Q: What does r2SCAN give for AlInN2 (space group P-3m1)?
A: The conventional cell volume is 100.4 Å³ and the number of formula units Z is 2.

Q: What does r²SCAN+rVV10 give for C12H13N3O2S (space group P-1)?
A: The conventional cell volume (Z = 2) is 581.6 Å³ and the volume per atom is 9.380 Å³.

Q: What does PBE give for Pb4CuSe4S4 (space group R3m)?
A: The conventional cell volume (hexagonal axes, Z = 3) is 1078 Å³.

Q: What does HSE06 give for MoV3Si2 (space group Cmmm)?
A: The conventional cell volume is 158.2 Å³, the number of atoms in the cell is 12 and the volume per atom is 13.19 Å³.